Computed values

AuZn in I41/amd, No. 141 was studied in r2SCAN, where its Re(ε) at 633 nm equals -22 and its Im(ε) at 633 nm equals 26. Within r2SCAN, Cu3Ge in I4/mmm, No. 139 is found to have a Re(ε) at 633 nm of -15 and an Im(ε) at 633 nm of 12. Hf3Zn2 in P4/mmm, No. 123 was studied in r2SCAN, where its Re(ε) at 633 nm equals 4.2 and its Im(ε) at 633 nm equals 23. InNiSr in C2/m, No. 12 was studied in r2SCAN, where its Re(ε) at 633 nm equals -4.7 and its Im(ε) at 633 nm equals 13. Ni5SSn in P4/mmm, No. 123 was studied in r2SCAN, where its Re(ε) at 633 nm equals -5.7 and its Im(ε) at 633 nm equals 19. Within r2SCAN, η-carbide-type OTi3Zn3 is found to have a Re(ε) at 633 nm of 1.1 and an Im(ε) at 633 nm of 18. RbNaPdSb2 in Cmcm was studied in r2SCAN+rVV10, where its Re(ε) at 633 nm equals 2.2 and its Im(ε) at 633 nm equals 19. Within r2SCAN, InIrMgPt in F-43m, No. 216 is found to have a Re(ε) at 633 nm of -5.0 and an Im(ε) at 633 nm of 16.